DFT results

DFT (r2SCAN) predicts that catamarcaite Cu6GeWS8 has an average ħω_LO of 36 meV.
DFT (r2SCAN) gives Li9 N1 S3 (Pm-3m) an average ħω_LO of 52 meV.